NiNb2O6 (space group Cmmm); r2SCAN (remark: not the ground state); formation enthalpy -2.54 eV atom⁻¹
tetragonal Ca3AsClBr2 (space group P4/mmm); LDA; VRH shear modulus G 27.29 GPa; Hill Young's modulus EH 67.82 GPa; elastic tensor component C11 108.3 GPa; elastic tensor component C12 13.64 GPa; elastic tensor component C13 11.98 GPa
PdIn/InGaP2(110) contact; r2SCAN; interfacial energy per unit area (γ_int) 0.74 J/m²
cubic NiMn2Te4 (space group Fd-3m); r2SCAN; N_3d(EF) of Ni in states/(eV·Ni atom) 1.24; N_3d(EF) of Mn in states/(eV·Mn atom) 0.25; N_5s(EF) of Te in states/(eV·Te atom) 0.022; N_5p(EF) of Te in states/(eV·Te atom) 0.52
cubic NiAlSi (space group F-43m), spin-orbit: if heavy; anisotropic Eliashberg theory in r2SCAN; anisotropic Eliashberg Tc (r2SCAN, with any spin-orbit correction) 0.3 K
rock-salt NbN(100) on hexagonal Re(10-10); r2SCAN+rVV10; work of separation (WoS) 3.46 J/m²; shortest film–substrate distance 2.06 Å; contact potential difference V_CPD -1.82 eV
trigonal ZnC2O4·4H2O (space group P3_121); r2SCAN+rVV10; O 2p PDOS per atom integrated over occupied states 4.9; oxygen 2p band centre (filled states only, valence band top at zero) -3.75 eV
tetragonal Sc2IrAgC (space group P4/mmm); r2SCAN; worst-axis ρ0λ 27.8 ×10⁻¹⁶ Ω m²
monoclinic LaP2 (space group P2_1/c); r2SCAN; effective mass of holes in the b direction 0.32 m₀; effective mass of holes in a direction inclined at 26° to [101] 0.42 m₀; effective mass of holes in a direction inclined at 21° to [10−1] 2.6 m₀
tetragonal Cs2BaCl4 (space group I-42d); r2SCAN+rVV10; mean atomic volume 33.5 A^3/atom
monoclinic ScMo5 (space group C2/m), (100) surface, 19.1 Å film; OFR2 (remark: doubtful: it includes the strain energy of another functional's geometry); surface formation energy 3.16 J/m²
rhombohedral CaBi2ZrO6 (space group R3), n-type carriers; HSE06 + SOC; thermopower S with 1e+18 carriers/cm³ at 600 K -658 μV/K; thermopower S with 1e+19 carriers/cm³ at 600 K -460 μV/K; thermopower S with 1e+20 carriers/cm³ at 600 K -265 μV/K; thermopower S with 1e+21 carriers/cm³ at 600 K -94 μV/K